Computed values

Ba2SbI (space group P3m1, trigonal)
functional: PET-OMat-S (machine-learned potential)
unit cell volume: 213.8 Å³
number of formula units Z: 1
volume per atom: 53.44 Å³

CuPd4O5 (space group Cccm, orthorhombic)
functional: r2SCAN+U
volume of the conventional unit cell (40 atoms): 485.2 Å³

FePTe (space group P21/c, monoclinic)
functional: HSE06
unit cell volume (Z = 4): 195.0 Å³

Ti2NbMoS8 (space group Pmm2, orthorhombic)
functional: r2SCAN+rVV10
unit cell volume: 229.7 Å³
number of formula units Z: 1
volume per atom: 19.14 Å³

L10 TiGa (space group P4/mmm)
functional: PBEsol
volume of the unit cell: 30.19 Å³
number of atoms in the cell: 2

Ba4Sb5I2 (space group I4/mmm, tetragonal)
functional: optB86b-vdW
unit cell volume: 812.7 Å³
number of atoms in the cell: 22

Mg2ZrTiO6 (space group P4/mmm, tetragonal)
functional: r²SCAN
unit cell volume: 124.4 Å³
number of formula units Z: 1

LiMnPO4 (space group Cmcm, orthorhombic)
functional: r2SCAN+U
cell volume V: 292.6 Å³
number of atoms in the cell: 28
volume per atom: 10.45 Å³

Sc7AlN8 (space group P4/mmm)
functional: HSE06
unit cell volume (16 atoms): 175.8 Å³
volume per atom: 10.98 Å³

CrRu3Zn2 (space group P4/mmm, tetragonal)
functional: MACE-MPA-0 (machine-learned potential)
cell volume V: 80.83 Å³
number of formula units Z: 1

SrRu2SiP (space group I4mm)
functional: MS1
unit cell volume (10 atoms): 180.4 Å³

Ir2B3 (space group P63/mmc, hexagonal)
functional: HSE06
conventional cell volume: 100.2 Å³
number of formula units Z: 2
volume per atom: 10.02 Å³